Compound, Symmetry, System, Theory, Result
rhombohedral V2CGe, No. 166, -, PBEsol, density of states N(E) averaged over approximately E_F ± 0.2 eV 0.925 states/eV per atom; avg. Fermi velocity v_F 3.298 10⁵ m/s; direction-averaged Drude plasma frequency 5.411 eV; in-plane Drude plasma frequency 5.513 eV; intraband plasma frequency ω_p (E ∥ c) 5.200 eV; direction-averaged ρλ 6.855 10⁻¹⁶ Ω m²
tetragonal rubidium calcium tantalate, No. 123, -, r2SCAN, energy separation ΔE to the next valence band 0.00 eV
hexagonal Y10In3Bi3 intermetallic, No. 189, -, r2SCAN, elastic constant C11 130 GPa; elastic constant C12 43.8 GPa; elastic constant C13 27.1 GPa; elastic constant C33 101 GPa; elastic constant C44 39.5 GPa
orthorhombic ruthenium dinitride, No. 58, "(101)-oriented surface, top layer N, then Ru", r2SCAN, surface energy per unit area 1.2 J/m²
perovskite gadolinium indate, -, -, r2SCAN, Gd-projected mean phonon frequency 126 cm⁻¹; In-projected mean phonon frequency 183 cm⁻¹; O-projected mean phonon frequency 391 cm⁻¹
double perovskite NiMnSc2O6, -, -, r2SCAN, "Λ at κ_cum/κ_L = 0.5 (r2SCAN phonon BTE, 300 K) 21.9 nm; τ_4ph⁻¹/τ_tot⁻¹ for heat-carrying modes (r2SCAN-BTE, T = 300 K) 16.0 %"
L21 Ru2TaGa, -, -, HSE06, calculated minimum vertical gap between the valence and conduction bands 0.75 eV; calculated E_g^SOC 0.25 eV; calculated E_g^dir (with SOC) 0.68 eV
trigonal IrCu3Al6 intermetallic, No. 156, -, PBEsol, E_f -0.4 eV/atom